{"formula": "ZrHf2S5Se", "sg": "Cm", "case": "freestanding sheet, 2 layers", "xc": "PBE+D3(BJ)", "cleavage energy [J/m2]": 0.42}
{"formula": "iron oxychloride", "sg": "Pmmn", "case": "freestanding sheet, 1 layer", "xc": "rVV10", "remark": "not the ground state", "cleavage energy [J/m2]": 0.30}